{"formula": "sigma-Al4Ta11", "xc": "r2SCAN, intrinsic part, bands filled at 300 K", "spin Hall conductivity (r2SCAN) [ħ/e S/cm]": -433, "collinear spin Hall conductivity from r2SCAN with spins parallel to the spin current [ħ/e S/cm]": 30}